Simulation summary

hexagonal WFeN2 (P6_3/mmc) by r²SCAN+rVV10 -> net moment 4.0 μB per formula unit
NpIr2Si2 (I4/mmm) by r2SCAN meta-GGA (remark: the magnetic order is undecided) -> net moment 0.00 μB per formula unit
rhombohedral TaNi2LaO6 (R3) by r2SCAN meta-GGA -> net moment 0.00 μB per formula unit
NiAs-type scandium monotelluride by r2SCAN meta-GGA -> net moment 0.00 μB per formula unit
demartinite (K2SiF6) (P63mc) by GGA-PBE -> net moment 0.00 μB per formula unit
trigonal Ni9PtMn2 (P-3m1) by r²SCAN+rVV10 (remark: another spin order may be lower) -> net moment 14.46 μB per formula unit
cubic NiSr2O4 (Fd-3m) by r²SCAN+U -> net moment 4.00 μB per formula unit
tetragonal PdMn3 (P-4m2) by r2SCAN meta-GGA -> net moment 0.00 μB per formula unit
TcP3 (Pnma) by r2SCAN meta-GGA -> net moment 0.00 μB per formula unit
Mn3Fe7Co2Pd2 (P4mm) by GGA-PBEsol (remark: doubtful: the cells may be in different spin or electronic states, so their differences needn't come from the stated change; another spin order may be lower) -> net moment 12.15 μB per formula unit
orthorhombic Bi3Ca2Ba (Cmmm) by rev-vdW-DF2 -> net moment 0.00 μB per formula unit
tetragonal Ti4N5 (I4/m) by GGA-PBEsol -> net moment 0.00 μB per formula unit
orthorhombic Cr4CN3 (Pmmm) by GGA-PBEsol (remark: another spin order may be lower) -> net moment 6.46 μB per formula unit
orthorhombic Fe2PbO4 (Ama2) by MS2 (remark: not the ground state) -> net moment 10.00 μB per formula unit
hexagonal LiZnP (lithium zinc phosphide) (P6_3/mmc) by r2SCAN meta-GGA -> net moment 0.00 μB per formula unit
monoclinic Sn5Au2Eu2 (P2_1/m) by r2SCAN meta-GGA -> net moment 0.00 μB per formula unit
orthorhombic Al10Ge2O19 (Cmc2_1) by r2SCAN meta-GGA -> net moment 0.00 μB per formula unit
Ta7S12 (C2/m) by r²SCAN+rVV10 (remark: the magnetic order is undecided) -> net moment 0.00 μB per formula unit
tetragonal NpY2S3 (I4/mmm) by r2SCAN meta-GGA -> net moment 0.00 μB per formula unit
rhombohedral NiCdO3 (R-3) by r²SCAN+U -> net moment 0.00 μB per formula unit
rhombohedral GaNiSi2O6 (R3) by BLYP (remark: another spin order may be lower) -> net moment 1.19 μB per formula unit
orthorhombic VCsH3 (Ama2) by r²SCAN+rVV10 -> net moment 0.00 μB per formula unit
triclinic Ta14S29 (P1) by r²SCAN+rVV10 -> net moment 0.00 μB per formula unit
orthorhombic NiRhCo6 (Pmm2) by LDA (VWN) (remark: another spin order may be lower) -> net moment 10.82 μB per formula unit